First-principles data

With DFT (r2SCAN), we obtain for GePN3 (space group P21) a C_V,m at 50 K of 6.0 J/(mol K), a C_V,m at 100 K of 23.0 J/(mol K), a C_V,m at 200 K of 52.5 J/(mol K), a C_V,m at 298 K of 73.5 J/(mol K), a C_V,m at 600 K of 104.5 J/(mol K) and a C_V,m at 1000 K of 116.5 J/(mol K).
Calculations on ordered Mg0.5Hg0.5S (space group P3m1, #156) with DFT (r2SCAN) yield a C_V,m at 50 K of 15.2 J/(mol K), a C_V,m at 100 K of 27.6 J/(mol K), a C_V,m at 200 K of 41.0 J/(mol K), a C_V,m at 298 K of 45.4 J/(mol K), a C_V,m at 600 K of 48.8 J/(mol K) and a C_V,m at 1000 K of 49.4 J/(mol K).
With r2SCAN+rVV10, we obtain for C10H16N2O8 (space group P-1) a C_V,m at 50 K of 79 J/(mol K), a C_V,m at 100 K of 158 J/(mol K), a C_V,m at 200 K of 256 J/(mol K), a C_V,m at 298 K of 335 J/(mol K), a C_V,m at 600 K of 540 J/(mol K) and a C_V,m at 1000 K of 691 J/(mol K).
With r2SCAN+rVV10, we obtain for C14H14CdN4S2 (space group P21/c, #14) a C_V,m at 50 K of 112 J/(mol K), a C_V,m at 100 K of 192 J/(mol K), a C_V,m at 200 K of 284 J/(mol K), a C_V,m at 298 K of 364 J/(mol K), a C_V,m at 600 K of 556 J/(mol K) and a C_V,m at 1000 K of 686 J/(mol K).
Calculations on SrRhIrO6 (space group P312) with DFT (r2SCAN) yield a C_V,m at 50 K of 31.5 J/(mol K), a C_V,m at 100 K of 72.9 J/(mol K), a C_V,m at 200 K of 135.9 J/(mol K), a C_V,m at 298 K of 171.9 J/(mol K), a C_V,m at 600 K of 208.8 J/(mol K) and a C_V,m at 1000 K of 218.7 J/(mol K).
With r2SCAN+rVV10, we obtain for Nb2PS10 (space group P21212) a C_V,m at 50 K of 55 J/(mol K), a C_V,m at 100 K of 134 J/(mol K), a C_V,m at 200 K of 231 J/(mol K), a C_V,m at 298 K of 273 J/(mol K), a C_V,m at 600 K of 309 J/(mol K) and a C_V,m at 1000 K of 318 J/(mol K).
With DFT (r2SCAN), we obtain for HoSeF (space group Pnma, #62) a C_V,m at 50 K of 23.4 J/(mol K), a C_V,m at 100 K of 46.2 J/(mol K), a C_V,m at 200 K of 63.3 J/(mol K), a C_V,m at 298 K of 69.0 J/(mol K), a C_V,m at 600 K of 73.2 J/(mol K) and a C_V,m at 1000 K of 74.1 J/(mol K).
With r2SCAN+U, we obtain for HfVO4 (space group P2/c, #13) a C_V,m at 50 K of 12.0 J/(mol K), a C_V,m at 100 K of 37.8 J/(mol K), a C_V,m at 200 K of 83.4 J/(mol K), a C_V,m at 298 K of 109.2 J/(mol K), a C_V,m at 600 K of 136.8 J/(mol K) and a C_V,m at 1000 K of 144.6 J/(mol K).